DFT results

r²SCAN gives tetragonal CuBe<sub>8</sub>Sn<sub>4</sub>Si<sub>3</sub>P<sub>16</sub> (I-4, tetragonal) a cell volume V (Z = 2) of 1163 Å³. GGA-PBEsol predicts that L12 NaPb<sub>3</sub> has a unit cell volume (4 atoms) of 114.2 Å³. GGA-PBE predicts that orthorhombic Pd<sub>4</sub>HfSi (Pmmn, orthorhombic) has a cell volume (Z = 2) of 189.6 Å³. r²SCAN+rVV10 predicts that TcTe2Cl12 (R-3m) has a volume of the conventional unit cell (hexagonal axes) of 1820 Å³ and a number of formula units Z of 3. r²SCAN+rVV10 predicts that WSnS4 (P-6m2) has a volume of the unit cell of 121.2 Å³ and a number of atoms in the cell of 6. MACE-MPA-0 (machine-learned potential) predicts that SiC (I212121) (remark: doubtful: it relaxed to a cell whose proportions differ from the given one's by over 8%) has a unit cell volume of 176.9 Å³ and a number of atoms in the cell of 16. PET-OMat-S (machine-learned potential) predicts that trigonal HgMnSeTe (P3m1, trigonal) (remark: not the ground state) has a unit cell volume of 373.7 Å³, a number of formula units Z of 3 and a volume per atom of 31.14 Å³. DFT-LDA predicts that GaN (P63/mmc) has a volume of the unit cell (Z = 2) of 59.97 Å³. MACE-MPA-0 (machine-learned potential) predicts that orthorhombic Sr<sub>2</sub>Li<sub>2</sub>AsPO<sub>8</sub> (Amm2, orthorhombic) has a volume of the unit cell (Z = 2) of 395.9 Å³. r²SCAN predicts that tetragonal KCuTe<sub>2</sub> (P4/nmm, tetragonal) has a unit cell volume (8 atoms) of 234.6 Å³. GFN1-xTB (tight binding) gives orthorhombic Ga<sub>5</sub>ScN<sub>6</sub> (Pmm2, orthorhombic) a volume of the conventional unit cell (Z = 1) of 147.2 Å³. B3LYP gives cubic ytterbium hexaboride (YbB<sub>6</sub>) (Pm-3m, cubic) a unit cell volume of 71.33 Å³ and a number of formula units Z of 1.